DFT results

TlSbF8 (space group Amm2) by PBEsol -> unit cell volume (20 atoms) 275.7 Å³, volume per atom 13.79 Å³
W2GaC (space group P63/mmc) by r2SCAN -> unit cell volume (8 atoms) 106.3 Å³, volume per atom 13.29 Å³
Cs2CaH4 (space group I4/mmm) by OFR2 -> unit cell volume (14 atoms) 313.1 Å³
PbHg3S3Te (space group R3m) by r2SCAN -> unit cell volume (hexagonal axes) 723.5 Å³, number of formula units Z 3, volume per atom 30.15 Å³
Sb4S3SeTe2 (space group R3m) by r²SCAN+D3(BJ) -> unit cell volume (hexagonal axes) 817.6 Å³, number of atoms in the cell 30
Nb2W3Mo2 (space group C2/m) by r2SCAN -> volume of the unit cell 228.8 Å³, number of formula units Z 2, volume per atom 16.34 Å³
BaSr2La4O9 (space group R3) by MACE-MPA-0 (machine-learned potential) -> conventional cell volume (hexagonal axes, Z = 3) 923.0 Å³
W4S6TeSe (space group Pm) by rev-vdW-DF2 -> unit-cell volume (12 atoms) 230.5 Å³
Mg2Zn2SeTe3 (space group Pm) by PBE+D3(BJ) -> cell volume V 231.0 Å³, number of formula units Z 1
CrRh2O6 (space group P42/mnm) by r2SCAN -> cell volume 181.3 Å³, number of formula units Z 2, volume per atom 10.07 Å³
LiH4WNS4 (space group I-4) by rev-vdW-DF2 -> conventional cell volume (Z = 2) 371.1 Å³
Cd4SnS4Se (space group R3m) by PBEsol -> unit cell volume (hexagonal axes, 30 atoms) 626.5 Å³
Sn5S4Te (space group I4/m) by PBEsol -> unit cell volume 502.4 Å³, number of formula units Z 2
VW4C5 (space group P63/mmc) by r2SCAN -> cell volume V (Z = 2) 202.0 Å³
beta-iron(II) molybdate (space group C2/m) by r²SCAN+U -> volume of the unit cell 661.9 Å³, number of atoms in the cell 48
K2SiH6 (space group P-3m1) by PBEsol -> cell volume 107.0 Å³, number of atoms in the cell 9